Calculated properties

r2SCAN+rVV10 predicts that F-43m ZnSe(110) on R-3m B(11-20), fit 2 has a work of separation W$_{sep}$ of 1.15 J m⁻², a shortest film–substrate distance of 1.99 Å and an interface dipole potential of 0.806 eV.

r2SCAN+rVV10 predicts that trigonal SrMg$_{2}$Bi$_{2}$(10$\bar{1}$1) covered by orthorhombic Ag$_{3}$PS$_{4}$(100) has a work of separation W$_{sep}$ of 0.709 J m⁻², a shortest film–substrate distance of 2.56 Å and an interface dipole potential of 0.487 eV.

r2SCAN+rVV10 predicts that orthorhombic AlInN$_{2}$(010) [wurtzite (10-10)] covered by tetragonal TiAl$_{3}$(112) (remark: this method failed a lab check: work of separation) has a work of separation W$_{sep}$ of 2.30 J m⁻².

r2SCAN+rVV10 gives Cmc21 ZrGeTe4(010) on Fd-3m La2Zr2O7(110) a work of separation W$_{sep}$ of 0.462 J m⁻², a shortest film–substrate distance of 3.10 Å and an interface dipole potential of 0.0272 eV.

r2SCAN+rVV10 gives monoclinic ZrS$_{3}$(001) covered by vacancy-ordered double perovskite Cs$_{2}$ZrCl$_{6}$(110) a work of separation W$_{sep}$ of 0.16 J m⁻², a shortest film–substrate distance of 3.57 Å and an interface dipole potential of 0.04 eV.

r2SCAN+rVV10 gives rhombohedral CsGeI$_{3}$(11$\bar{2}$0) covered by cubic InP(110) a work of separation W$_{sep}$ of 0.46 J m⁻², a shortest film–substrate distance of 2.45 Å and an interface dipole potential of -1.31 eV.

r2SCAN+rVV10 gives orthorhombic PtSi(101) covered by hexagonal MoC(10$\bar{1}$1) a work of separation W$_{sep}$ of 3.21 J m⁻², a shortest film–substrate distance of 1.94 Å and a work function difference (MoC minus PtSi) of -1.11 eV.

r2SCAN+rVV10 gives tetragonal HgCdTe$_{2}$(001) [zincblende (100)] covered by cubic TiW(100) [bcc (100)] (remark: this method failed a lab check: work of separation) a work of separation W$_{sep}$ of 2.44 J m⁻².

r2SCAN+rVV10 gives hexagonal MoSe$_{2}$(0001) covered by orthorhombic CaBr$_{2}$(010) a work of separation W$_{sep}$ of 0.153 J m⁻², a shortest film–substrate distance of 3.50 Å and an interface dipole potential of 0.112 eV.

r2SCAN+rVV10 gives loellingite FeAs$_{2}$(010) covered by cubic ZnS(110) a work of separation W$_{sep}$ of 1.13 J m⁻², a shortest film–substrate distance of 2.44 Å and an interface dipole potential of 0.21 eV.

r2SCAN+rVV10 predicts that P63/mmc MoSe2(0001) on Pnna BiNbO4(010) has a work of separation W$_{sep}$ of 0.26 J m⁻², a shortest film–substrate distance of 3.44 Å and an interface dipole potential of 0.02 eV.

r2SCAN+rVV10 predicts that the Ca-terminated CaSnO$_{3}$(010)–Ru(0001) interface (remark: this method failed a lab check: a work of adhesion's change between two substrates) has a work of separation W$_{sep}$ of 1.21 J m⁻², a work of adhesion (capped at twice the metal surface energy) of 1.21 J m⁻² and a contact angle θ of 129 degrees.

r2SCAN+rVV10 gives I-42d CuInSe2(110) on I-42d CdGeAs2(110) an ideal work of separation of 1.20 J m⁻², a shortest cross-interface distance d$_{min}$ of 2.36 Å and an interface dipole energy of 0.10 eV.

r2SCAN+rVV10 gives β-W(100) covered by C49 ZrSi$_{2}$(010) a work of separation W$_{sep}$ of 5.58 J m⁻², a shortest film–substrate distance of 2.47 Å and a work function difference (ZrSi$_{2}$ minus W) of -0.65 eV.

r2SCAN+rVV10 predicts that tetragonal PbTiO$_{3}$(100) covered by hexagonal MgTe(11$\bar{2}$0) has a work of separation W$_{sep}$ of 0.809 J m⁻², a shortest film–substrate distance of 2.06 Å and an interface dipole potential of 1.83 eV.

r2SCAN+rVV10 gives cubic AlAs(110) covered by rhombohedral BaTiO$_{3}$(11$\bar{2}$0) a work of separation W$_{sep}$ of 1.62 J m⁻², a shortest film–substrate distance of 1.82 Å and an interface dipole potential of -2.27 eV.